Calculated properties

Compound & Symmetry & Functional & Remark & Total spin moment per formula unit [μB] \\
\hline
MnGeO4 & I41md & r2SCAN+U+rVV10 & - & 0.00 \\
Ba2ZnIrO6 & Fm-3m & r2SCAN & - & 0.00 \\
Fe2Al & P-3m1 & r2SCAN+SOC & - & 4.80 \\
UAsN & I4/mmm & r2SCAN+rVV10 & - & 0.00 \\
CaV4S8 & F-43m & r2SCAN & - & 6.00 \\
Cd3Te2S & P3m1 & r2SCAN+rVV10 & - & 0.00 \\
Y6CoBr10 & P-1 & HISS & other calculations of this phase find no net moment & 1.00 \\
CsSc3HfGeN3 & Cmcm & PBEsol & - & 0.00 \\
Rh3Ni & I4/mmm & optPBE-vdW & - & 0.51 \\
Rb2Fe4O7 & P-31m & r2SCAN+U & - & 0.00 \\
Pd3Sn4 & C2/m & PBEsol & - & 0.00 \\
VCrSi4 & F222 & r2SCAN & - & 1.00 \\
VMn3P4 & Pm & r2SCAN & - & 0.00 \\
Mg2Cu3Ge & P63/mmc & r2SCAN & - & 0.00 \\
EuPaIr2 & Pmmn & r2SCAN & - & 0.00 \\
La3FeSn & Pm-3m & r2SCAN & - & 0.00 \\